Simulation summary

- LaF3 (lanthanum(III) fluoride) [Pmmn]: DFT-r2SCAN enthalpy of formation -4.41 eV per atom [experiment: LaF3 (P-3c1): formation enthalpy = -1699 kJ/mol]
- CrN (chromium(III) nitride) [I4/mcm]: DFT-r2SCAN theoretical density 4.71 g cm⁻³, energy relative to the most stable decomposition products 288 meV per atom, cohesive energy 4.71 eV per atom [experiment: CrN (NaCl type, Fm-3m): density = 6.1 g/cm³ (X-ray density, X-ray powder diffraction); CrN (rock-salt, Fm-3m): cohesive energy = 5.15 eV per atom]
- SrBiF5 [P63/mmc]: DFT-PBE magnetic moment 0.00 μB/atom
- Be3H4ClF [P1]: DFT-HSE06 calculated band-gap energy 6.63 eV